DFT results

r²SCAN+rVV10 run on C₁₁H₁₄N₃O₅P in #2 finished: C 2p electron count per atom (filled states) = 2.8, mean energy of the filled carbon 2p states measured from the valence band edge = -4.61 eV, H 1s electron count per atom (filled states) = 0.6, mean energy of the filled hydrogen 1s states measured from the valence band edge = -5.17 eV, P 3p electron count per atom (filled states) = 1.3, mean energy of the filled phosphorus 3p states measured from the valence band edge = -6.03 eV
r2SCAN meta-GGA run on MgAgInSn in #8 finished: Sn 5s electron count per atom (filled states) = 1.5, normalized first moment of the occupied Sn 5s projected density of states about E_F = -7.57 eV, Sn 5p electron count per atom (filled states) = 3.3, normalized first moment of the occupied Sn 5p projected density of states about E_F = -3.05 eV
r²SCAN+rVV10 run on C9H11CdClN6O in P-1 finished: N 2p electron count per atom (filled states) = 3.3, mean energy of the filled nitrogen 2p states measured from the valence band edge = -4.09 eV, H 1s electron count per atom (filled states) = 0.7, mean energy of the filled hydrogen 1s states measured from the valence band edge = -5.08 eV, Cl 3p electron count per atom (filled states) = 5.7, mean energy of the filled chlorine 3p states measured from the valence band edge = -0.61 eV
r2SCAN meta-GGA run on Ni₄In₃Ga₂ in #12 finished: Ni 3d electron count per atom (filled states) = 8.9, normalized first moment of the occupied Ni 3d projected density of states about E_F = -1.87 eV, In 5s electron count per atom (filled states) = 1.1, normalized first moment of the occupied In 5s projected density of states about E_F = -5.64 eV, In 5p electron count per atom (filled states) = 2.1, normalized first moment of the occupied In 5p projected density of states about E_F = -3.62 eV
r2SCAN meta-GGA run on La₄NiAg₃ in #25 finished: La 5d electron count per atom (filled states) = 2.3, normalized first moment of the occupied La 5d projected density of states about E_F = -1.60 eV, La 4f electron count per atom (filled states) = 0.1, normalized first moment of the occupied La 4f projected density of states about E_F = -1.54 eV, Ni 3d electron count per atom (filled states) = 8.9, normalized first moment of the occupied Ni 3d projected density of states about E_F = -1.73 eV
r2SCAN meta-GGA run on CsBC₄N₄ in #88 finished: Cs 5p electron count per atom (filled states) = 6.0, mean energy of the filled cesium 5p states measured from the valence band edge = -4.12 eV, B 2p electron count per atom (filled states) = 2.3, mean energy of the filled boron 2p states measured from the valence band edge = -4.51 eV, C 2p electron count per atom (filled states) = 2.5, mean energy of the filled carbon 2p states measured from the valence band edge = -1.77 eV
r2SCAN meta-GGA run on Nb in #70 finished: Nb 4d electron count per atom (filled states) = 4.2, normalized first moment of the occupied Nb 4d projected density of states about E_F = -1.83 eV
r2SCAN meta-GGA run on TaPd4Cu5 in P-1 finished: Ta 5d electron count per atom (filled states) = 3.9, normalized first moment of the occupied Ta 5d projected density of states about E_F = -3.46 eV, Pd 4d electron count per atom (filled states) = 9.3, normalized first moment of the occupied Pd 4d projected density of states about E_F = -3.49 eV, Cu 3d electron count per atom (filled states) = 9.7, normalized first moment of the occupied Cu 3d projected density of states about E_F = -2.75 eV
r²SCAN+rVV10 run on C₁₄H₁₇ClN₂OS₂ in #2 finished: N 2p electron count per atom (filled states) = 3.3, mean energy of the filled nitrogen 2p states measured from the valence band edge = -5.83 eV, S 3p electron count per atom (filled states) = 4.1, mean energy of the filled sulfur 3p states measured from the valence band edge = -2.31 eV, Cl 3p electron count per atom (filled states) = 5.1, mean energy of the filled chlorine 3p states measured from the valence band edge = -3.45 eV
r2SCAN meta-GGA run on Zn₄GaAl₅ in #12 finished: Al 3p electron count per atom (filled states) = 2.5, normalized first moment of the occupied Al 3p projected density of states about E_F = -4.46 eV
r²SCAN+rVV10 run on RbPdTe in C2/m finished: Rb 4p electron count per atom (filled states) = 6.0, normalized first moment of the occupied Rb 4p projected density of states about E_F = -11.77 eV, Pd 4d electron count per atom (filled states) = 9.4, normalized first moment of the occupied Pd 4d projected density of states about E_F = -2.54 eV, Te 5s electron count per atom (filled states) = 1.8, normalized first moment of the occupied Te 5s projected density of states about E_F = -11.34 eV
r²SCAN+rVV10 run on CsLi3I4 in Pm finished: Cs 5p electron count per atom (filled states) = 6.0, mean energy of the filled cesium 5p states measured from the valence band edge = -7.33 eV, I 5p electron count per atom (filled states) = 5.7, mean energy of the filled iodine 5p states measured from the valence band edge = -1.12 eV
r2SCAN meta-GGA run on AuSe₂ in #28 finished: Au 5d electron count per atom (filled states) = 9.4, normalized first moment of the occupied Au 5d projected density of states about E_F = -4.45 eV, Se 4p electron count per atom (filled states) = 4.3, normalized first moment of the occupied Se 4p projected density of states about E_F = -3.79 eV
r2SCAN meta-GGA run on TiCrC in #189 finished: Ti 3d electron count per atom (filled states) = 2.9, normalized first moment of the occupied Ti 3d projected density of states about E_F = -2.61 eV, Cr 3d electron count per atom (filled states) = 5.1, normalized first moment of the occupied Cr 3d projected density of states about E_F = -2.50 eV, C 2p electron count per atom (filled states) = 3.4, normalized first moment of the occupied C 2p projected density of states about E_F = -4.31 eV
r2SCAN meta-GGA run on Mg₂Ni in #70 finished: Ni 3d electron count per atom (filled states) = 9.1, normalized first moment of the occupied Ni 3d projected density of states about E_F = -1.54 eV
r2SCAN meta-GGA run on La₃Y₂NpN₆ in #12 finished: Np 6d electron count per atom (filled states) = 1.7, normalized first moment of the occupied Np 6d projected density of states about E_F = -3.17 eV, Np 5f electron count per atom (filled states) = 3.8, normalized first moment of the occupied Np 5f projected density of states about E_F = -1.28 eV, N 2p electron count per atom (filled states) = 4.0, normalized first moment of the occupied N 2p projected density of states about E_F = -2.79 eV